Simulation summary

Within r²SCAN+rVV10, monoclinic C₇H₃AgN₂O₆ (010) (No. 14) (terminated by O over ON, from the bulk band edges) is found to have a surface ionization energy of 6.28 eV. Within r²SCAN + spin-orbit coupling, holes in orthorhombic Hg₃SeS₂ (No. 36) (remark: The undoped crystal's own electrons and holes change the coefficient by 10 μV/K or more up to 10¹⁹ per cm³ at 300 K, up to 10²⁰ at 600 K and up to 10²⁰ at 900 K, and the second set's often at heavier doping and lower temperature too. Those values, of which some even have their sign reversed, hang on the gap, and on giving electrons and holes the same relaxation time. r2SCAN can close a real gap. HSE06 gives these bands a gap of 0.23 eV) is found to have a highest power factor over relaxation time (with a coefficient of at least 100 microvolt per K, 300 K) of 7.4 ×10¹⁰ W/(m K² s). Within r²SCAN with HSE06 band edges, the Ni₃Si–Si(110) interface, with Pt segregated at the interface (remark: this method failed its lab check) is found to have an electron barrier of 0.66 eV and a hole barrier of 0.46 eV. Pd9InSn2 (P4/mmm) was studied in r2SCAN, where its states at the Fermi level equals 0.56 per eV per atom. Within r2SCAN, triclinic Hg₂InAlI₄ (No. 1) (biaxially strained by +1.5% in the (001) plane) is found to have an energy relative to the unstrained cell of 1.072 meV/atom and a mean in-plane stress, positive in tension of 0.290 GPa. Within PBEsol, orthorhombic Hf₂N₂Se (No. 71) is found to have an elastic Debye temperature of 342.0 K. Within r²SCAN with HSE06 band edges, the Mg_Li defect in triclinic Li₈Ta₂O₉ (No. 2) (2i site at (0.29, 0.63, 0.05), under the growth conditions most favorable for the defect) (remark: further charges may be stable) is found to have a formation energy with Fermi level at valence band top (charge +1) of -3.98 eV and a formation energy with Fermi level at valence band top (charge 0) of 0.79 eV. The In_Cd defect in tetragonal CdZnSi₂P₄ (No. 82) (optimal growth conditions for forming the defect) was studied in r²SCAN with HSE06 band edges, where its formation energy with Fermi level in mid gap equals -0.08 eV. Within DD-r²SCANH with spin-orbit coupling, rhombohedral Li₂Ta₄O₁₁ (No. 167) is found to have a theoretical band gap of 5.68 eV. Within r2SCAN, hexagonal V₂GeN (No. 194) is found to have an elastic constant (C11) of 255 GPa, an elastic constant (C12) of 125 GPa, an elastic constant (C13) of 95.4 GPa, an elastic constant (C33) of 302 GPa and an elastic constant (C44) of 100 GPa. monoclinic Pa(SeO₃)₂F (No. 15) was studied in r²SCAN shifted to the HSE06 gap, where its onset of direct absorption at 1 per μm equals 4.48 eV, its theoretical onset above band gap equals 0.11 eV, its onset of direct absorption at 10 per μm equals 4.80 eV, its direct absorption at 589 nm equals 0.00 per μm and its efficiency of an ideal solar cell 0.5 μm thick by direct absorption equals 0.0 %. Na on Cd's site next to P on Te's site in zinc-blende CdTe (F-43m) was studied in HSE06, where its transition level above valence band (-1/-2) equals 1.08 eV and its transition level below conduction band (-1/-2) equals 0.43 eV. Within r2SCAN, monoclinic Sn₃GeO₅ (No. 4) is found to have a theoretical band gap of 1.88 eV. Within r²SCAN+U, Sc4V2O9 (P-3c1) is found to have a rms displacement along one axis at 298 K (Sc) of 0.067 Å, a rms displacement along one axis at 298 K (V) of 0.063 Å and a rms displacement along one axis at 298 K (O) of 0.077 Å. A nearest-neighbor Zr_Hf–Vac_Hf pair in baddeleyite-type HfO₂ was studied in PBE0 (remark: the host may rearrange around Zr_Hf–v_Hf(-1); Zr_Hf–v_Hf(-4) may not be converged), where its transition level above valence band (-1/-4) equals 2.47 eV. FeAsTe (P21/c) (-3% uniaxial strain along [010], other dimensions held) was studied in r2SCAN, where its lowest optical phonon at the zone centre (negative if imaginary) equals 104.8 cm⁻¹.